Calculated properties

[r²SCAN+rVV10] MnTe2 [No. 64], -1.6% biaxial strain in the (001) plane: density of states N(E) averaged over approximately EF ± 0.2 eV = 0.431 states/eV per atom, near-EF spin polarization = 65.10 %, maximum atom-resolved spin moment = 3.630 μB, strain energy Es = 2.750 meV per atom, average in-plane stress (tensile positive) = -0.771 GPa [experiment: unstrained MnTe2 (pyrite, Pa-3): ordered moment 5 μB (for Mn)]
[r2SCAN meta-GGA] cubic Laves phase NaAu2: Tc using a Morel–Anderson pseudopotential μ* of 0.10 = 0.00 K, Tc using a Morel–Anderson pseudopotential μ* of 0.16 = 0.00 K
[r²SCAN+rVV10] WO3(001)/Ba3GeO(010): work of separation per unit area = 2.08 J/m², minimum interfacial distance = 1.99 Å, interface dipole potential = 4.06 eV
[r2SCAN meta-GGA] Hf2ZrNb [P4/mmm]: Fermi-level density of states g(EF) in the presence of SOC = 1.45 per eV per atom, E_coh with spin-orbit coupling = 5.89 eV/atom
[r2SCAN meta-GGA] AlHf4S8 [No. 216]: ε″ (interband, 3 eV) = 3.1, ε″ (interband, 5 eV) = 3.1
[HSE06 hybrid DFT] Mn2SnF6 [No. 162]: calculated min. direct gap = 4.87 eV, calculated Eg (with SOC) = 4.41 eV
[r2SCAN meta-GGA] CsAu (100) [No. 225]: E_vac − E_VBM = 4.74 eV [experiment: CsAu (Pm-3m): surface ionisation energy 4 eV (photoemission threshold)]
[r²SCAN+rVV10] RbAgThS3 [Cmcm]: rate of change of the band gap with pressure = -23.6 meV/GPa, calculated bandgap volume deformation potential αV = 0.74 eV, calculated derivative of the smallest direct gap with respect to ln V = 0.48 eV, bulk modulus (K) = 31.4 GPa